Within r²SCAN, AgRhSe2 (R3m) is found to have a unit cell volume (hexagonal axes, 12 atoms) of 235.4 Å³.
Eu3SbO6 (R-3) was studied in r²SCAN, where its conventional cell volume (hexagonal axes) equals 940.2 Å³ and its number of atoms in the cell equals 60.
In3GaTe2Se2 (F222) was studied in PET-OMat-S (machine-learned potential), where its volume of the unit cell equals 975.2 Å³, its number of formula units Z equals 4 and its volume per atom equals 30.48 Å³.
In3Al2P3As2 (R3m) was studied in HSE06, where its cell volume (hexagonal axes, 30 atoms) equals 736.1 Å³.
Mg2LaNbO6 (I4/m) was studied in HSE06, where its unit cell volume equals 274.8 Å³ and its number of atoms in the cell equals 20.
Pd6GeSi2 (P-62m) was studied in OFR2, where its conventional cell volume (9 atoms) equals 128.8 Å³.
Within r²SCAN, Hf2TiPd4As4 (Pm) is found to have a cell volume of 193.6 Å³, a number of atoms in the cell of 11 and a volume per atom of 17.60 Å³.
Within LDA, Bi2Sb2SeSTe4 (P2/m) is found to have a unit cell volume of 298.6 Å³ and a number of formula units Z of 1.
zinc-blende InSb was studied in r2SCAN+D4, where its conventional cell volume equals 278.5 Å³, its number of formula units Z equals 4 and its volume per atom equals 34.82 Å³.
Within PBEsol, CrP (Fm-3m) is found to have a cell volume of 111.1 Å³, a number of formula units Z of 4 and a volume per atom of 13.89 Å³.
Ba3GaO (Pm-3m) was studied in MACE-MPA-0 (machine-learned potential), where its conventional cell volume (Z = 1) equals 163.7 Å³ and its volume per atom equals 32.73 Å³.
wurtzite AlP (P63mc) was studied in PET-OMAD-S (machine-learned potential), where its unit cell volume equals 81.92 Å³, its number of formula units Z equals 2 and its volume per atom equals 20.48 Å³.